## tetragonal SnGeSe (space group No. 129)
DFT-PBEsol results
unit cell volume: 136.4 Å³
number of formula units Z: 2
volume per atom: 22.74 Å³

## monoclinic ZrSn2PtSe8 (space group No. 5)
r2SCAN+rVV10 results
unit cell volume (24 atoms): 603.2 Å³

## trigonal MgBeTeS (space group No. 156)
DFT-HSE06 results
unit cell volume (Z = 1): 91.20 Å³
volume per atom: 22.80 Å³

## β-quartz GeO2 (space group No. 180)
DFT-PBEsol results
unit cell volume: 148.0 Å³
number of atoms in the cell: 9
volume per atom: 16.45 Å³

## rhombohedral Ru5Ir2Ni (space group No. 166)
DFT-PBEsol results
unit cell volume (hexagonal axes, 24 atoms): 326.7 Å³

## KAsO2 (space group Pbcm)
DFT-PBE results
unit cell volume (Z = 4): 314.4 Å³
volume per atom: 19.65 Å³

## tetragonal Ti2Co3In (space group No. 123)
DFT-r2SCAN results
unit cell volume: 83.70 Å³
number of atoms in the cell: 6
volume per atom: 13.95 Å³

## In2GaBNP3 (space group P1)
DFT-r2SCAN results
unit cell volume (Z = 1): 140.4 Å³